Computed values

Formula, Space group, Case, Method, Remark, Result
Sr3Al2O6, R-3c, -, r2SCAN+rVV10, with most of the surface rearranged, surface energy weighted by Wulff facet area fractions 1.37 J/m2; Wulff area fraction of the main facet family 27 %; Wulff shape flatness 1.001; equilibrium crystal shape (ECS) elongation 1; equilibrium morphology sphericity 0.95; 5 nm particle formation energy -3.075 eV/atom
PbSe2 (lead diselenide), "I4/mcm, #140", "+1.5% uniaxial strain along [100], other dimensions held", PET-OMAD-S (machine-learned potential), -, lowest zone-center optical phonon frequency (negative if imaginary) -52.40 cm^-1
KNaNi2Rh2AlSi3, "P4mm, #99", -, r2SCAN+rVV10, -, E_form -0.39 eV/atom
Cu3Se2S, "Cmcm, #63", (010) face, r2SCAN meta-GGA, -, work function Φ 5.10 eV
Ba3Sc2WO9, "P-3m1, #164", n-type carriers, HSE06 + spin-orbit coupling, -, thermoelectric power (TEP) at 300 K with doping of 1e+18 per cubic centimetre -557 μV/K; thermoelectric power (TEP) at 300 K with doping of 1e+19 per cubic centimetre -367 μV/K; thermoelectric power (TEP) at 300 K with doping of 1e+20 per cubic centimetre -222 μV/K; thermoelectric power (TEP) at 300 K with doping of 1e+21 per cubic centimetre -110 μV/K
MgZnIn2, "P4/mmm, #123", -, r2SCAN meta-GGA, -, small-sphere absorption in water over the 400–700 nm range 4.2 μm²/μm³; small-sphere absorption in water over the 700–1350 nm range 1.3 μm²/μm³
C6H6Au2N4Sn, "C2/c, #15", -, r2SCAN + spin-orbit coupling, -, valence-band spin splitting Δ_v 0.00 meV; valence-band spin-splitting coefficient α 0.00 eV Å; spin splitting of the conduction band 0.00 meV; conduction-band spin-splitting constant α 0.00 eV Å
wurtzite-stannite copper cadmium germanium sulfide, "Pmn2_1, #31", "(010) face, 2 S termination above 2 Cu, from the bulk band edges", HSE06 hybrid DFT, -, surface ionization potential 5.81 eV